1. YIr3B2 (space group P6/mmm): PBEsol + SOC superconducting critical temperature Tc at μ* = 0.10 5.6 K, superconducting critical temperature Tc at μ* = 0.16 3.5 K
2. Al2InP3 (space group P6_322): GFN1-xTB (tight binding) (remark: without LO-TO splitting) top zone-centre optical mode 302 cm⁻¹
3. C2H3ClCu2N4S (space group C2/c): r²SCAN+rVV10 calculated minimum vertical gap between the valence and conduction bands 2.50 eV
4. K5TaO4Cl2 (space group Amm2): r²SCAN shifted to the HSE06 gap long-wavelength refractive index 1.61, optical permittivity ε_opt 2.59, 589 nm refractive index 1.63, long-wavelength birefringence 0.007, optical birefringence at 589 nm 0.007, constringence 46
5. NiCo2MnTe6 (space group R3): DFT (r2SCAN) number of 3d electrons per nickel atom in filled states 8.8, nickel 3d band centre (filled states only, Fermi level at zero) -2.49 eV, number of 3d electrons per cobalt atom in filled states 7.9, cobalt 3d band centre (filled states only, Fermi level at zero) -1.80 eV, number of 3d electrons per manganese atom in filled states 5.5, manganese 3d band centre (filled states only, Fermi level at zero) -3.44 eV
6. BaAu2GeS4 (space group C222_1): r²SCAN shifted to the HSE06 gap refractive index along the a axis at 589 nm 2.85, refractive index along the b axis at 589 nm 2.64, nc(589 nm) 2.92
7. Pb2MoO4(SO4) (space group I-4): r²SCAN+rVV10 G 14 GPa, modulus of elasticity 40 GPa
8. K3AgMgCl6 (space group R-3m): r²SCAN+rVV10 shifted to the HSE06 gap optical absorption edge at 1 μm⁻¹ (direct transitions only) 6.09 eV, calculated absorption onset relative to the band gap 1.22 eV, optical absorption edge at 10 μm⁻¹ (direct transitions only) 6.69 eV, direct-transition absorption coefficient α(589 nm) 0.00 per μm, photovoltaic efficiency limit of a 0.5 μm film from direct optical transitions 0.0 %